r2SCAN meta-GGA run on Sr2Rh2Sb [#15] finished: hull distance = 43 meV/atom, atomization energy per atom = 4.09 eV/atom, N(EF) = 0.20 per eV per atom, unenhanced Sommerfeld coefficient γ = 2.30 mJ/(mol K²), D_calc = 6.88 g/cc, formation energy E_f calculated with spin–orbit coupling (SOC) = -0.680 eV/atom
r2SCAN meta-GGA run on Ho3Pd2Ga9 [#71] finished: hull distance = 0.0 meV/atom, N(EF) = 0.17 per eV per atom, unenhanced Sommerfeld coefficient γ = 5.6 mJ/(mol K²), D_calc = 8.94 g/cc
r2SCAN meta-GGA run on CdAl3(BO3)4 [#155] finished: hull distance = 34 meV/atom, atomization energy per atom = 6.19 eV/atom, N(EF) = 0.13 per eV per atom, unenhanced Sommerfeld coefficient γ = 6.0 mJ/(mol K²), D_calc = 3.95 g/cc
r2SCAN meta-GGA run on BaCu3P3 [Pm-3n] finished: hull distance = 68 meV/atom, atomization energy per atom = 3.88 eV/atom, N(EF) = 0.45 per eV per atom, unenhanced Sommerfeld coefficient γ = 7.42 mJ/(mol K²), D_calc = 5.30 g/cc
r2SCAN meta-GGA run on ScTaNi2Pt4 [#25] finished: hull distance = 56 meV/atom, atomization energy per atom = 6.27 eV/atom, N(EF) = 0.54 per eV per atom, unenhanced Sommerfeld coefficient γ = 10.16 mJ/(mol K²), D_calc = 15.85 g/cc, formation energy E_f calculated with spin–orbit coupling (SOC) = -0.759 eV/atom
r2SCAN meta-GGA run on Y2Ru3PtSi4 [#115] finished: hull distance = 0.0 meV/atom, atomization energy per atom = 6.18 eV/atom, N(EF) = 0.35 per eV per atom, unenhanced Sommerfeld coefficient γ = 8.2 mJ/(mol K²), D_calc = 7.91 g/cc, formation energy E_f calculated with spin–orbit coupling (SOC) = -1.029 eV/atom
r2SCAN meta-GGA run on NbFe3Ni12 [P4/mmm] finished: hull distance = 23 meV/atom, atomization energy per atom = 4.91 eV/atom, N(EF) = 0.56 per eV per atom, unenhanced Sommerfeld coefficient γ = 21.1 mJ/(mol K²), D_calc = 8.97 g/cc
r2SCAN meta-GGA run on La2Ru3Ge5 [Ibam] finished: hull distance = 14 meV/atom, atomization energy per atom = 5.30 eV/atom, N(EF) = 0.18 per eV per atom, unenhanced Sommerfeld coefficient γ = 4.2 mJ/(mol K²), D_calc = 8.40 g/cc
r2SCAN meta-GGA run on Cs2As2H5 [#9] finished: hull distance = 96 meV/atom, atomization energy per atom = 2.28 eV/atom, N(EF) = 0.00 per eV per atom, unenhanced Sommerfeld coefficient γ = 0.00 mJ/(mol K²), D_calc = 3.41 g/cc
r2SCAN meta-GGA run on Ca2Ni12Ge7 [P-6] finished: hull distance = 12 meV/atom, atomization energy per atom = 4.54 eV/atom, N(EF) = 0.65 per eV per atom, unenhanced Sommerfeld coefficient γ = 32.1 mJ/(mol K²), D_calc = 7.55 g/cc
r2SCAN meta-GGA run on Ba2Ga3Si [#187] finished: hull distance = 30 meV/atom, atomization energy per atom = 3.43 eV/atom, N(EF) = 0.52 per eV per atom, unenhanced Sommerfeld coefficient γ = 7.32 mJ/(mol K²), D_calc = 5.09 g/cc
r2SCAN meta-GGA run on Au9InSn2 [#2] finished: hull distance = 48 meV/atom, atomization energy per atom = 3.35 eV/atom, N(EF) = 0.29 per eV per atom, unenhanced Sommerfeld coefficient γ = 8.3 mJ/(mol K²), D_calc = 14.92 g/cc, formation energy E_f calculated with spin–orbit coupling (SOC) = -0.041 eV/atom
r2SCAN meta-GGA run on MnNi2PdN [P4/mmm] finished: hull distance = 0.0 meV/atom, atomization energy per atom = 4.55 eV/atom, N(EF) = 0.57 per eV per atom, unenhanced Sommerfeld coefficient γ = 6.65 mJ/(mol K²), D_calc = 8.62 g/cc
r2SCAN meta-GGA run on Sc2TaIr9 [#123] finished: hull distance = 9 meV/atom, atomization energy per atom = 7.37 eV/atom, N(EF) = 0.92 per eV per atom, unenhanced Sommerfeld coefficient γ = 25.9 mJ/(mol K²), D_calc = 18.5 g/cc, formation energy E_f calculated with spin–orbit coupling (SOC) = -0.690 eV/atom
r2SCAN meta-GGA run on Sr8Pd3In4N5 [Immm] finished: hull distance = 65 meV/atom, atomization energy per atom = 3.64 eV/atom, N(EF) = 0.43 per eV per atom, unenhanced Sommerfeld coefficient γ = 20.4 mJ/(mol K²), D_calc = 5.51 g/cc
r2SCAN meta-GGA run on Mg4Rh2AlSi [P-6m2] finished: hull distance = 46 meV/atom, atomization energy per atom = 3.79 eV/atom, N(EF) = 0.34 per eV per atom, unenhanced Sommerfeld coefficient γ = 6.48 mJ/(mol K²), D_calc = 4.33 g/cc
r2SCAN meta-GGA run on Hf3CuAl3Ge2 [#189] finished: hull distance = 28 meV/atom, atomization energy per atom = 5.13 eV/atom, N(EF) = 0.14 per eV per atom, unenhanced Sommerfeld coefficient γ = 2.88 mJ/(mol K²), D_calc = 9.18 g/cc, formation energy E_f calculated with spin–orbit coupling (SOC) = -0.520 eV/atom
r2SCAN meta-GGA run on Ca2Pt5Ge3 [#72] finished: hull distance = 19 meV/atom, atomization energy per atom = 5.25 eV/atom, N(EF) = 0.52 per eV per atom, unenhanced Sommerfeld coefficient γ = 12.2 mJ/(mol K²), D_calc = 11.26 g/cc, formation energy E_f calculated with spin–orbit coupling (SOC) = -0.802 eV/atom
r²SCAN+rVV10 run on PuI2F4 [#2] finished: hull distance = 87 meV/atom, atomization energy per atom = 4.15 eV/atom, N(EF) = 0.62 per eV per atom, unenhanced Sommerfeld coefficient γ = 10.22 mJ/(mol K²), D_calc = 6.07 g/cc, formation energy E_f calculated with spin–orbit coupling (SOC) = -2.716 eV/atom
r²SCAN+rVV10 run on Ba2MgPd2Al [#72] finished: hull distance = 36 meV/atom, atomization energy per atom = 3.67 eV/atom, N(EF) = 0.67 per eV per atom, unenhanced Sommerfeld coefficient γ = 9.54 mJ/(mol K²), D_calc = 5.41 g/cc
r2SCAN meta-GGA run on Nb8Mo [I4/mmm] finished: hull distance = 6 meV/atom, atomization energy per atom = 6.37 eV/atom, N(EF) = 1.24 per eV per atom, unenhanced Sommerfeld coefficient γ = 26.37 mJ/(mol K²), D_calc = 8.73 g/cc
r2SCAN meta-GGA run on LaAg4Ga2 [#65] finished: hull distance = 36 meV/atom, atomization energy per atom = 3.33 eV/atom, N(EF) = 0.45 per eV per atom, unenhanced Sommerfeld coefficient γ = 7.49 mJ/(mol K²), D_calc = 8.40 g/cc
r²SCAN+rVV10 run on SrLa3As4 [#13] finished: hull distance = 74 meV/atom, atomization energy per atom = 4.99 eV/atom, N(EF) = 0.76 per eV per atom, unenhanced Sommerfeld coefficient γ = 14.24 mJ/(mol K²), D_calc = 5.59 g/cc
r2SCAN meta-GGA run on SrAg5Se4 [Immm] finished: hull distance = 68 meV/atom, atomization energy per atom = 3.13 eV/atom, N(EF) = 0.49 per eV per atom, unenhanced Sommerfeld coefficient γ = 11.6 mJ/(mol K²), D_calc = 6.48 g/cc
r2SCAN meta-GGA run on La4PdCu [#124] finished: hull distance = 59 meV/atom, atomization energy per atom = 4.25 eV/atom, N(EF) = 0.88 per eV per atom, unenhanced Sommerfeld coefficient γ = 12.42 mJ/(mol K²), D_calc = 6.90 g/cc
r²SCAN+rVV10 run on BaCaNiGa [#160] finished: hull distance = 90 meV/atom, atomization energy per atom = 3.35 eV/atom, N(EF) = 0.93 per eV per atom, unenhanced Sommerfeld coefficient γ = 8.76 mJ/(mol K²), D_calc = 4.12 g/cc
r2SCAN meta-GGA run on L12 Pd3Au finished: hull distance = 0.0 meV/atom, atomization energy per atom = 3.99 eV/atom, N(EF) = 1.03 per eV per atom, unenhanced Sommerfeld coefficient γ = 9.76 mJ/(mol K²), D_calc = 13.76 g/cc, formation energy E_f calculated with spin–orbit coupling (SOC) = -0.064 eV/atom
r2SCAN meta-GGA run on Pd7Te [#225] finished: hull distance = 40 meV/atom, atomization energy per atom = 3.99 eV/atom, N(EF) = 1.29 per eV per atom, unenhanced Sommerfeld coefficient γ = 24.32 mJ/(mol K²), D_calc = 11.56 g/cc, formation energy E_f calculated with spin–orbit coupling (SOC) = -0.112 eV/atom
r2SCAN meta-GGA run on CoNi2Zn3 [Cmmm] finished: hull distance = 40 meV/atom, atomization energy per atom = 3.23 eV/atom, N(EF) = 0.32 per eV per atom, unenhanced Sommerfeld coefficient γ = 4.56 mJ/(mol K²), D_calc = 8.76 g/cc
r2SCAN meta-GGA run on SrMg5Au2 [Immm] finished: hull distance = 13 meV/atom, atomization energy per atom = 2.61 eV/atom, N(EF) = 0.48 per eV per atom, unenhanced Sommerfeld coefficient γ = 8.96 mJ/(mol K²), D_calc = 5.28 g/cc, formation energy E_f calculated with spin–orbit coupling (SOC) = -0.476 eV/atom
r2SCAN meta-GGA run on NbCr2Ni9 [#123] finished: hull distance = 25 meV/atom, atomization energy per atom = 4.68 eV/atom, N(EF) = 0.55 per eV per atom, unenhanced Sommerfeld coefficient γ = 15.6 mJ/(mol K²), D_calc = 8.80 g/cc
r2SCAN meta-GGA run on LaPd2BiAs [#129] finished: hull distance = 97 meV/atom, atomization energy per atom = 4.32 eV/atom, N(EF) = 0.33 per eV per atom, unenhanced Sommerfeld coefficient γ = 3.90 mJ/(mol K²), D_calc = 9.47 g/cc, formation energy E_f calculated with spin–orbit coupling (SOC) = -0.835 eV/atom